Calculated properties

According to PET-OMAD-S (machine-learned potential), orthorhombic indium gallium aluminum arsenide InGaAlAs3 in Imm2 has a unit cell volume (Z = 2) of 294.4 Å³.
According to r²SCAN+rVV10, cubic nickel(II) sulfide (NiS) in Fm-3m has a volume of the conventional unit cell (Z = 4) of 110.9 Å³.